{"formula": "monoclinic PdGeO4", "sg": "C2/m, monoclinic", "case": "O self-interstitial (O_i), Δμ from equilibrium with the host's decomposition products", "xc": "r2SCAN+rVV10 with HSE06 band edges", "E_form (EF at midgap) [eV]": 2.08}
{"formula": "monoclinic Ba3In2P4", "sg": "C2/c, monoclinic", "case": "In vacancy defect (v_In), in the growth regime where the defect forms most readily", "xc": "r2SCAN+rVV10 with HSE06 band edges", "remark": "further charges may be stable", "E_form (EF at midgap) [eV]": 1.93}
{"formula": "tetragonal Ag2InGaSe4", "sg": "I-4, tetragonal", "case": "Mg substitutional on Ga (Mg_Ga), in the growth regime where the defect forms most readily", "xc": "r2SCAN+rVV10 with HSE06 band edges", "E_form (EF at midgap) [eV]": 0.49}
{"formula": "Ba2CaUO6", "sg": "C2/m", "case": "Li on Ca's site, in the growth that favours it most", "xc": "r2SCAN with HSE06 band edges", "E_form (EF at midgap) [eV]": 0.33}